{"formula": "CrInNa2F8", "sg": "Cmmm, No. 65", "xc": "DFT-HSE06", "magnitude of the largest Cr magnetic moment within atomic spheres [μ_B]": 2.40}